DFT results

Compound	Symmetry	Functional	Result
In2GaAlO6 (indium gallium aluminum oxide)	R-3, #148	DFT-PBEsol	volume of the unit cell (hexagonal axes) 316.0 Å³; number of formula units Z 3
B1 NbC	-	DFT (r2SCAN)	volume of the unit cell 89.98 Å³; number of formula units Z 4; volume per atom 11.25 Å³
intermetallic Zr3Bi2	R-3m, #166	DFT (r2SCAN)	volume of the unit cell (hexagonal axes) 780.2 Å³; number of formula units Z 6; volume per atom 26.01 Å³
DyPt2Si2	I4/mmm	DFT (r2SCAN)	volume of the unit cell (Z = 2) 170.2 Å³
C4H5BrClN3	P-1	rev-vdW-DF2	volume of the unit cell (28 atoms) 332.6 Å³
B3 AlP	-	PBE+D3(BJ)	volume of the unit cell (8 atoms) 161.6 Å³
MnHfTaO6 (manganese hafnium tantalum oxide)	P4_2nm, #102	r2SCAN+U	volume of the unit cell 210.1 Å³; number of atoms in the cell 18
WMo2Se2Te4	P3m1	DFT (LDA)	volume of the unit cell 208.0 Å³; number of formula units Z 1
hcp Ni	P63/mmc	DFT (r2SCAN)	volume of the unit cell (2 atoms) 21.11 Å³; volume per atom 10.56 Å³
PbV2O6	C2/m	r2SCAN+rVV10	volume of the unit cell 260.8 Å³; number of formula units Z 2
LiBSiS4	I-4, #82	SevenNet-l3i5 (machine-learned potential)	volume of the unit cell 260.2 Å³; number of atoms in the cell 14; volume per atom 18.59 Å³
La4PtTe3 (lanthanum platinum telluride)	Cmmm, #65	r2SCAN+rVV10	volume of the unit cell (Z = 2) 520.8 Å³
hexagonal close-packed Al	-	PET-OMAD-S (machine-learned potential)	volume of the unit cell (2 atoms) 32.57 Å³
ScOF	R-3m, #166	DFT (r2SCAN)	volume of the unit cell (hexagonal axes) 194.6 Å³; number of formula units Z 6
TiVGe (titanium vanadium germanide)	P4/nmm, #129	DFT-PBEsol	volume of the unit cell 87.79 Å³; number of formula units Z 2; volume per atom 14.63 Å³
rock-salt UN	-	SCAN	volume of the unit cell (8 atoms) 112.6 Å³